DFT results

Formula	Space group	Case	Theory	Remark	Calculated electronic band gap [eV]
SrPdBi2	P4/nmm	no spin	DFT (r2SCAN)	-	0.0
Sc2SbNSe3	P-3m1, no. 164	-	hybrid DFT (HSE06)	-	1.2
K2CaZrS4	P2/m, no. 10	-	GW (G₀W₀@HSE06)	-	2.8
CuAg2C3N3S3	Cm, no. 8	-	hybrid DFT (HSE06)	-	3.3
BaTbMn2O5	P4/nmm, no. 129	-	hybrid DFT (HSE06)	4f levels left out	0.8
Rb3Np2HfS6	C2/m, no. 12	-	hybrid DFT (HSE06)	-	0.0
GeSiC	I-4m2, no. 119	-1.5% isotropic strain within the (001) plane	GFN1-xTB (tight binding)	-	0.0
trigonal GST-427	-	-	GW (G₀W₀@HSE06)	-	0.6